[r2SCAN + spin-orbit coupling] SnCu2Te3 (space group Imm2) (remark: The undoped crystal's own electrons and holes change the coefficient by 10 μV/K or more up to 10²⁰ per cm³ at 300 K, up to 10²⁰ at 600 K and up to 10²¹ at 900 K, and the second set's often at heavier doping and lower temperature too. Those values, of which some even have their sign reversed, hang on the overlap, and on giving electrons and holes the same relaxation time. r2SCAN can close a real gap. HSE06 gives these bands no gap): undoped Seebeck coefficient at 300 K = 0 μV/K, undoped Seebeck coefficient at 600 K = -7 μV/K, undoped Seebeck coefficient at 900 K = -15 μV/K
[r2SCAN+U+rVV10] C14H28CoNa2O20 (space group P-1): mean Na Bader volume = 8.5 Å3, mean Co Bader volume = 9.3 Å3, mean H Bader volume = 2.5 Å3, mean C Bader volume = 8.5 Å3, mean O Bader volume = 17.0 Å3